Calculated properties

| Crystal | Space group | Case | Theory | Remark | Result | experiment |
|---|---|---|---|---|---|---|
| NiIr3 | Cmmm | - | r2SCAN + SOC | - | MCA constant 5.11 MJ/m³; magnetocrystalline anisotropy energy 1.7 meV per magnetic atom; anisotropy field B_a 28 T; magnetic hardness parameter κ 5.61; BH_max limit 41 kJ/m³; spin magnetisation 0.45 T | - |
| YFe2Co2 | I4/mmm | - | r²SCAN | - | ρ_calc 7.00 g/cm^3 | - |
| AgPd2F11 | Ibam | - | r2SCAN+rVV10 | - | average partial charge on silver by Bader partitioning 1.41 e; average partial charge on palladium by Bader partitioning 1.96 e; average partial charge on fluorine by Bader partitioning -0.48 e | - |
| Pd5GaSe | P4/mmm | - | GGA-PBEsol | - | bulk modulus 163 GPa | - |
| InBF4 | Pmn21 | electrons | r2SCAN + SOC | - | Seebeck coefficient (1e+18 cm⁻³ doping, 300 K) -564 μV/K; Seebeck coefficient (1e+19 cm⁻³ doping, 300 K) -370 μV/K; Seebeck coefficient (1e+20 cm⁻³ doping, 300 K) -194 μV/K; Seebeck coefficient (1e+21 cm⁻³ doping, 300 K) -66 μV/K | - |
| Ti5In11 | P4mm | indium-site germanium (GeIn) (site 6 of 7), 1-in-22 replacement | GGA-PBEsol | - | energy of substitution -0.12 eV | - |
| Pd5Pt4In4 | I4/m | - | r²SCAN | - | CIELAB lightness L* 80; a* 2; yellowness (b*) 5; C* (CIELAB color) 5 | - |
| Zr2In5 | P4/mbm | - | r²SCAN | - | Zr 4d contribution to N(E_F) in states per eV per Zr atom 1.09; In 5s contribution to N(E_F) in states per eV per In atom 0.015; In 5p contribution to N(E_F) in states per eV per In atom 0.26 | - |
| Rh2CuAl3 | Cmmm | - | r²SCAN | without LO-TO splitting | maximum zone-center phonon frequency (no LO-TO splitting) 354 cm^-1 | - |
| CuPdSbS3 | P2_12_12_1 | palladium vacancy (VPd) | HSE06 | - | transition level ε(−/0) measured from the VBM 0.29 eV; transition level ε(−/0) measured down from the CBM 1.05 eV; transition level ε(2−/−) measured from the VBM 0.60 eV; transition level ε(2−/−) measured down from the CBM 0.74 eV | - |
| Li7VN4 | P4_2/nmc | - | r²SCAN | - | E_hull 8 meV atom⁻¹; crystal binding energy relative to isolated atoms 3.82 eV/atom; ρ_calc 2.37 g/cm^3 | Li7VN4 (fluorite superstructure, P-43n): density 2.33 g/cm³ (X-ray diffraction) |
| Sn4STe3 | R-3m | ε = +2% along [11-20], all other strain components zero | r²SCAN | - | elastic strain energy 2.826 meV atom⁻¹; uniaxial tensile stress (negative in compression) 1.506 GPa | - |
| PdAl2 | Fm-3m | - | GGA-PBEsol | - | bulk modulus 119 GPa | - |
| Al3B2Sb5 | I-4m2 | biaxially strained by -1.5% in the (001) plane | HSE06 | - | out-of-plane strain ε_⊥ for the (001) orientation 1.145 % | - |
| Li3MoO3H3 | R3 | - | HSE06 | - | E_form -1.23 eV/atom | - |
| GdVF6 | Fm-3m | - | r2SCAN+U | - | shear modulus 36 GPa; Young's modulus 94 GPa | - |
| HgZn3S4 | Pmn2_1 | free carriers (electrons) | r2SCAN + SOC | - | Seebeck coefficient (1e+18 cm⁻³ doping, 600 K) -365 μV/K; Seebeck coefficient (1e+19 cm⁻³ doping, 600 K) -180 μV/K; Seebeck coefficient (1e+20 cm⁻³ doping, 600 K) -58 μV/K | - |
| SiSe | Cmc21 | - | rev-vdW-DF2 | - | magnetic moment per atom 0.00 μB/atom | - |
| Rb5Li3O4 | P-43m | - | r²SCAN | doubtful: the cell and its end members may not have kept one structure | E_mix (ref. Li2O and Rb2O, both Fm-3m) 450.6 meV atom⁻¹ | - |
| LaBiCu2O2Se2 | P4mm | La vacancy | HSE06 | - | transition level ε(−/0) measured from the VBM 0.01 eV; transition level ε(−/0) measured down from the CBM 1.00 eV; transition level ε(2−/−) measured from the VBM 0.04 eV; transition level ε(2−/−) measured down from the CBM 0.97 eV; transition level ε(3−/2−) measured from the VBM 0.09 eV; transition level ε(3−/2−) measured down from the CBM 0.92 eV | - |
| Cr3O5 | P-1 | - | r2SCAN+U | - | ρ_calc 4.60 g/cm^3; energy above the convex hull of competing phases 88 meV atom⁻¹ | - |
| BaScAu2Ga2 | P-3m1 | - | r2SCAN+SOC | - | E_form -0.83 eV/atom | - |
| MgNiZn2Ge | P4/nmm | - | GGA-PBEsol | - | shear modulus 33 GPa; Young's modulus 87 GPa | - |
| NaLi2Tl3Br6 | C2/m | - | r2SCAN+rVV10 | - | E_hull 44 meV atom⁻¹; crystal binding energy relative to isolated atoms 3.01 eV/atom; ρ_calc 5.54 g/cm^3; DFT+SOC formation energy -1.269 eV/atom | - |